Calculated properties

With PBE+U, we obtain for LiVF5 (C2/c) a total spin moment of 1.00 μB/formula unit.
With GGA-PBEsol, we obtain for CrCo2Sn (Fm-3m) (remark: another spin order may be lower) a total spin moment of 4.01 μB/formula unit.
Calculations on MnPdPtNi (Pmmm) with GGA-PBEsol yield a total spin moment of 4.72 μB/formula unit.
Calculations on BaCrS3 (Cm) with r²SCAN yield a total spin moment of 2.01 μB/formula unit.